DFT results

Crystal; Symmetry; Method; Result
GaTaO4; Pna21; DFT (PBEsol); "conventional cell volume 256.3 Å³; number of formula units Z 4"
Hf2C; #164; r2SCAN meta-GGA; "conventional cell volume 49.38 Å³; number of atoms in the cell 3"